Computed values

crystal  symmetry  functional  remark  result
MoWCr10  P-1, no. 2  HSE06  -  cell volume V 143.5 Å³; number of formula units Z 1
SO2  Aea2, no. 41  LDA  -  unit cell volume (Z = 4) 166.5 Å³; volume per atom 13.88 Å³
LiLuTaN3  C2, no. 5  HSE06  -  unit cell volume 277.0 Å³; number of formula units Z 4
AgRhS2  P-3m1, no. 164  r²SCAN+D3(BJ)-ATM  -  conventional cell volume 67.97 Å³; number of formula units Z 1
Al2Cu  C2/m, no. 12  PBEsol  -  cell volume (Z = 4) 171.4 Å³
CdHg2In3Sb3Se3  Cm  MACE-MPA-0 (machine-learned potential)  -  volume of the conventional unit cell (Z = 2) 807.2 Å³
NaCrVF6  R3, no. 146  r²SCAN+U  -  cell volume V (hexagonal axes) 348.3 Å³; number of formula units Z 3
TiCu5Ag3  Imm2, no. 44  EAM (force field)  -  volume of the conventional unit cell (18 atoms) 264.5 Å³; volume per atom 14.69 Å³
Co21Al2B6  Fm-3m  r2SCAN  -  unit cell volume (Z = 4) 1121 Å³
KBaTiTaO6  R3m  r2SCAN  -  volume of the conventional unit cell (hexagonal axes) 385.8 Å³; number of atoms in the cell 30
Sr3ReH7  P63/mmc  PBE  -  unit cell volume (Z = 2) 345.9 Å³; volume per atom 15.72 Å³
BaSrZr2O6  P4/mmm  PBEsol  -  volume of the conventional unit cell 143.5 Å³; number of formula units Z 1
Mn6Fe3Co2Ni  Cm, no. 8  HSE06  -  conventional cell volume (48 atoms) 477.8 Å³; volume per atom 9.954 Å³
cubic AlF3  -  PBE+D3(BJ)  -  conventional cell volume (Z = 1) 47.37 Å³
InGa3Al4Sb4As4  P1, no. 1  HSE06  -  unit cell volume 425.4 Å³; number of formula units Z 1; volume per atom 26.59 Å³
W3MoTe8  Pm  PBE+D3(BJ)  -  unit-cell volume 292.7 Å³; number of atoms in the cell 12
Rb2VMo3O12  C2, no. 5  PBE+U  -  conventional cell volume (Z = 2) 556.6 Å³
HgZnSiSe4  I-4, no. 82  r²SCAN+rVV10  -  volume of the unit cell (14 atoms) 355.3 Å³
CuAgSO4  I-4, no. 82  PBEsol  -  unit cell volume (Z = 2) 182.6 Å³
NbCrAlC  P-6m2, no. 187  optB88-vdW  -  unit-cell volume (Z = 2) 104.6 Å³
AlB2-type ZrB2  P6/mmm, no. 191  HSE12s  -  conventional cell volume 30.39 Å³; number of atoms in the cell 3
ordered W0.25Mo0.75Se2  Pmm2, no. 25  rev-vdW-DF2  -  unit-cell volume (12 atoms) 246.7 Å³
tetragonal Cu2CdGeSe4  -  OFR2  -  volume of the conventional unit cell 363.5 Å³; number of formula units Z 2
Ti4Cu3PtAl8  I4/mmm, no. 139  MACE-MPA-0 (machine-learned potential)  doubtful: it relaxed to a cell whose proportions differ from the given one's by over 8%  volume of the conventional unit cell 471.5 Å³; number of formula units Z 2
Mg8Pt2Ni  C2/m, no. 12  MACE-MPA-0 (machine-learned potential)  -  cell volume 411.2 Å³; number of formula units Z 2
hexagonal ReB2  -  PET-OMATPES (a learned potential that was trained on r²SCAN), at its own relaxed structure and not DFT's  -  cell volume V 54.66 Å³; number of formula units Z 2; volume per atom 9.110 Å³
NiFe2Se3  Cmme, no. 67  r²SCAN+rVV10  -  unit cell volume 477.8 Å³; number of atoms in the cell 24
NaHS  P2_1/m, no. 11  optB88-vdW  -  unit cell volume 102.4 Å³; number of formula units Z 2
Rh2GeS5  P-1, no. 2  r²SCAN+rVV10  -  cell volume 578.9 Å³; number of atoms in the cell 32; volume per atom 18.09 Å³
CoCuAs  F-43m, no. 216  WC  -  cell volume 166.5 Å³; number of formula units Z 4
YScHg  P21/m  r2SCAN  -  volume of the unit cell 457.2 Å³; number of formula units Z 6; volume per atom 25.40 Å³
YNb3N4  R-3m, no. 166  r2SCAN  -  cell volume V (hexagonal axes, Z = 3) 275.0 Å³; volume per atom 11.46 Å³